With r²SCAN+U, we obtain for LaMn3Rh4O12 [Im-3] a lanthanum electric field gradient (Vzz) of 0.00 ×10²¹ V/m², a manganese electric field gradient (Vzz) of 11.5 ×10²¹ V/m², an asymmetry parameter of the electric field gradient at Mn of 0.25, an unsigned quadrupole coupling constant (QCC) of Mn of 91.4 MHz, a max. NQR freq. (Mn) of 27.1 MHz and a rhodium electric field gradient (Vzz) of -4.10 ×10²¹ V/m².
Calculations on SrFe(AsO4)2 [C2/m] with HSE06 yield a calculated bandgap of 1.65 eV.
Calculations on Sc2TiSnN [P4/mmm] with r²SCAN yield an E_f of -1.19 eV atom⁻¹.
Calculations on CaSr2As2 [P-3m1] with PET-MAD-S 1.6 (machine-learned potential) yield an elastic tensor component C44 of 31.76 GPa, a ν (Hill average) of 0.299, an aggregate compressional wave velocity VP of 3.850 km s⁻¹, a shear sound speed (polycrystalline) of 2.060 km s⁻¹ and a θD^el of 217.3 K.